First-principles data

| compound | symmetry | theory | remark | net magnetic moment [μB/formula unit] |
|---|---|---|---|---|
| Ti-Mn-Al compound Ti3Mn8Al | P3m1 | r2SCAN | - | 0.00 |
| MgCr2SnO6 (magnesium chromium tin oxide) | R3 | AM05 | another spin order may be lower | 6.0 |
| Cu2Ta2O7 (copper tantalum oxide) | C2 | LDA+U | - | 0.00 |
| Na3Sr3GaSb4 | P63mc | HSE06 | - | 0.00 |
| Co-Pt-Ni compound CoPtNi2 | I4/mmm | PBEsol | - | 3.47 |
| BeMnO2 | Pna21 | r2SCAN | - | 0.00 |
| Na2CsPO4 | Cmcm | r2SCAN | - | 0.00 |
| Mn-Ni-Al compound Mn2NiAl | I-4m2 | r2SCAN+rVV10 | - | 0.9 |
| Fe-Rh-Au compound Fe2RhAu | C2/m | MS-B86bl | another spin order may be lower | 7.09 |
| Mn5CoSi6 (manganese cobalt silicide) | Immm | BEEF-vdW | not the ground state | 8.59 |
| MgLaGeSi | I41/amd | r2SCAN | - | 0.00 |
| Zn3GeO5 | P-1 | r2SCAN | - | 0.00 |
| Hf2ZrN4 (hafnium zirconium nitride) | Cmcm | HSE06 | - | 0.00 |
| Cs2U3PuO12 (cesium uranium plutonium oxide) | R-3m | r2SCAN+U | - | 4.00 |
| YTh7C | R3m | r2SCAN | - | 0.00 |
| tetranickel nitride (Ni4N) | Pm-3m | WC | - | 1.36 |